r²SCAN gives Fe4Al4Ge in P4/m an atomic volume of 13.4 Å³/atom.

r²SCAN gives BaSrBi$_2$Cu$_2$S$_6$ in Amm2 an atomic volume of 23.4 Å³/atom.